1. C1 La2 O5 (space group Cmcm, #63): r2SCAN La 5d PDOS per atom integrated over occupied states 1.1, lanthanum 5d band centre (filled states only, valence band top at zero) -2.01 eV, La 4f PDOS per atom integrated over occupied states 0.2, lanthanum 4f band centre (filled states only, valence band top at zero) -1.10 eV, C 2p PDOS per atom integrated over occupied states 1.4, carbon 2p band centre (filled states only, valence band top at zero) -6.15 eV
2. C22H18N4O6S2 (space group P2_1/c, #14), +0.5% axial strain in the [100] direction: CAM-B3LYP (remark: doubtful: the k-mesh, or the interpolation on it, may be too coarse) theoretical E_g^dir 4.495 eV
3. Br4 Cl3 Nb3 S1 (space group P3m1, #156): HSE06 theoretical smallest direct gap 1.71 eV, theoretical E_g (with SOC) 1.71 eV
4. Hf2 N2 Ti1(101) (space group C2/m, #12): r2SCAN surface energy per unit area 2.0 J/m2